First-principles data

We ran r²SCAN on Al<sub>4</sub>Pd<sub>4</sub>Mg<sub>5</sub> (space group I4/m, No. 87) and found that its interband ε2 (3 eV) is 7.6 and its interband ε2 (5 eV) is 4.3.
We ran r²SCAN on Ga<sub>7</sub>Ta<sub>3</sub> (space group C2/m, No. 12) and found that its interband ε2 (3 eV) is 20 and its interband ε2 (5 eV) is 15.
When NbWCo (space group Fddd) is calculated with r²SCAN, the interband ε2 (3 eV) is 22 and the interband ε2 (5 eV) is 15.
We ran r²SCAN on Ni<sub>3</sub>Ca<sub>2</sub>Ge<sub>2</sub> (space group C2/m, No. 12) and found that its interband ε2 (3 eV) is 8.9 and its interband ε2 (5 eV) is 5.9.
We ran r²SCAN on YAgGa2Al (space group I-4m2) and found that its interband ε2 (3 eV) is 14 and its interband ε2 (5 eV) is 7.6.
When ScMg<sub>2</sub>S<sub>3</sub> (space group P-3m1, No. 164) is calculated with r²SCAN, the interband ε2 (0.5 eV) is 0.00, the interband ε2 (0.75 eV) is 0.02, the interband ε2 (1 eV) is 0.12, the interband ε2 (1.25 eV) is 0.29, the interband ε2 (1.5 eV) is 0.93 and the interband ε2 (2 eV) is 0.71.
We ran r²SCAN on AgPtPdY (space group Pmmm, No. 47) and found that its interband ε2 (0.5 eV) is 19, its interband ε2 (0.75 eV) is 30, its interband ε2 (1 eV) is 36, its interband ε2 (1.25 eV) is 34, its interband ε2 (1.5 eV) is 27 and its interband ε2 (2 eV) is 25.
When Pd<sub>14</sub>ZrSc (space group P4/mmm, No. 123) is calculated with r²SCAN, the interband ε2 (3 eV) is 15 and the interband ε2 (5 eV) is 6.4.